formula  symmetry  method  remark  result
monoclinic Li4CuNi3(PO4)4  Pm, #6  r2SCAN+U  -  ρ 3.89 g/cm^3; ΔE vs. competing phases 6 meV/atom
Co5Al3  Cmmm  DFT (r2SCAN)  -  ρ 6.83 g/cm^3; ΔE vs. competing phases 26 meV/atom; atomization energy per atom 4.68 eV atom⁻¹; N(EF) 0.21 per eV per atom
monoclinic LiPaUO6  C2/m, #12  DFT (r2SCAN)  -  ρ 8.69 g/cm^3; atomization energy per atom 6.71 eV atom⁻¹
monoclinic Ti8C3N2  C2/m, #12  DFT (r2SCAN)  -  ρ 4.74 g/cm^3; ΔE vs. competing phases 17 meV/atom; atomization energy per atom 6.55 eV atom⁻¹; N(EF) 0.44 per eV per atom
tetragonal AgCuMgGeTe4  I-4, #82  DFT (r2SCAN)  -  ρ 5.37 g/cm^3; ΔE vs. competing phases 13 meV/atom; atomization energy per atom 3.01 eV atom⁻¹
Ga30Ge20Te50 glass  -  r2SCAN+rVV10  a learned potential made the glass  mass density 5.402 g/cm^3; E-modulus 34.5 GPa; mean coordination number ⟨r⟩ 3.28; mean bond distance 2.659 angstrom; energy of formation ΔEf -0.155 eV atom⁻¹
hexagonal VCrB4  P6/mmm, #191  DFT (r2SCAN)  -  ρ 5.15 g/cm^3; ΔE vs. competing phases 0 meV/atom; atomization energy per atom 6.05 eV atom⁻¹; N(EF) 0.32 per eV per atom
cubic CoInCr4Se8  F-43m, #216  DFT (r2SCAN)  -  ρ 5.57 g/cm^3
Ac3Cu4Si4  Pmmn  DFT (r2SCAN)  -  ρ 7.54 g/cm^3; ΔE vs. competing phases 75 meV/atom; atomization energy per atom 4.56 eV atom⁻¹; N(EF) 0.50 per eV per atom
Y2ZrO5  C2/c  DFT (r2SCAN)  -  ρ 5.30 g/cm^3; ΔE vs. competing phases 85 meV/atom; atomization energy per atom 7.28 eV atom⁻¹
monoclinic VZnC  C2/m, #12  DFT (r2SCAN)  -  ρ 6.49 g/cm^3; ΔE vs. competing phases 85 meV/atom; atomization energy per atom 4.91 eV atom⁻¹; N(EF) 0.43 per eV per atom
orthorhombic Sc4MgAg3  Pmmm, #47  DFT (r2SCAN)  -  ρ 5.32 g/cm^3; ΔE vs. competing phases 10 meV/atom; atomization energy per atom 3.51 eV atom⁻¹; N(EF) 0.79 per eV per atom